Computed values

| compound | space group | method | result |
|---|---|---|---|
| Ag<sub>4</sub>Dy<sub>3</sub>Sn<sub>4</sub> | #71 | r2SCAN | interband imaginary permittivity ε″ at 0.5 eV 36; interband imaginary permittivity ε″ at 0.75 eV 21; interband imaginary permittivity ε″ at 1 eV 15; interband imaginary permittivity ε″ at 1.25 eV 16; interband imaginary permittivity ε″ at 1.5 eV 22; interband imaginary permittivity ε″ at 2 eV 19 |
| Y3Mg2Pt3In | Amm2 | r2SCAN | interband imaginary permittivity ε″ at 3 eV 8.6; interband imaginary permittivity ε″ at 5 eV 6.5 |
| AsPdZr | #59 | r2SCAN | interband imaginary permittivity ε″ at 0.5 eV 49; interband imaginary permittivity ε″ at 0.75 eV 32; interband imaginary permittivity ε″ at 1 eV 25; interband imaginary permittivity ε″ at 1.25 eV 23; interband imaginary permittivity ε″ at 1.5 eV 20; interband imaginary permittivity ε″ at 2 eV 18 |
| V6GaSn | Pm-3 | r2SCAN | interband imaginary permittivity ε″ at 3 eV 20; interband imaginary permittivity ε″ at 5 eV 9.1 |
| Ir<sub>3</sub>Nb<sub>2</sub>Rh<sub>3</sub> | #47 | r2SCAN | interband imaginary permittivity ε″ at 0.5 eV 20; interband imaginary permittivity ε″ at 0.75 eV 24; interband imaginary permittivity ε″ at 1 eV 38; interband imaginary permittivity ε″ at 1.25 eV 42; interband imaginary permittivity ε″ at 1.5 eV 32; interband imaginary permittivity ε″ at 2 eV 49 |
| GaLa<sub>12</sub>Ni<sub>6</sub> | #204 | r2SCAN | interband imaginary permittivity ε″ at 0.5 eV 79; interband imaginary permittivity ε″ at 0.75 eV 64; interband imaginary permittivity ε″ at 1 eV 54; interband imaginary permittivity ε″ at 1.25 eV 40; interband imaginary permittivity ε″ at 1.5 eV 26; interband imaginary permittivity ε″ at 2 eV 17 |
| Ca<sub>5</sub>Sn<sub>4</sub> | #12 | r2SCAN | interband imaginary permittivity ε″ at 0.5 eV 6.7; interband imaginary permittivity ε″ at 0.75 eV 6.8; interband imaginary permittivity ε″ at 1 eV 12; interband imaginary permittivity ε″ at 1.25 eV 13; interband imaginary permittivity ε″ at 1.5 eV 14; interband imaginary permittivity ε″ at 2 eV 20 |
| As<sub>2</sub>C<sub>2</sub>MnTi<sub>3</sub> | #156 | r2SCAN | interband imaginary permittivity ε″ at 0.5 eV 57; interband imaginary permittivity ε″ at 0.75 eV 41; interband imaginary permittivity ε″ at 1 eV 35; interband imaginary permittivity ε″ at 1.25 eV 29; interband imaginary permittivity ε″ at 1.5 eV 22; interband imaginary permittivity ε″ at 2 eV 18 |
| Bi<sub>2</sub>RhSc<sub>6</sub> | #189 | r2SCAN | interband imaginary permittivity ε″ at 3 eV 15; interband imaginary permittivity ε″ at 5 eV 8.5 |
| RuW<sub>3</sub> | #223 | r2SCAN | interband imaginary permittivity ε″ at 0.5 eV 215; interband imaginary permittivity ε″ at 0.75 eV 102; interband imaginary permittivity ε″ at 1 eV 57; interband imaginary permittivity ε″ at 1.25 eV 37; interband imaginary permittivity ε″ at 1.5 eV 33; interband imaginary permittivity ε″ at 2 eV 33 |
| GaNi<sub>3</sub>Ta<sub>2</sub> | #194 | r2SCAN | interband imaginary permittivity ε″ at 3 eV 14; interband imaginary permittivity ε″ at 5 eV 8.5 |
| B<sub>2</sub>Na<sub>3</sub>O<sub>6</sub>Sr | #164 | r2SCAN | interband imaginary permittivity ε″ at 3 eV 0.00; interband imaginary permittivity ε″ at 5 eV 0.31 |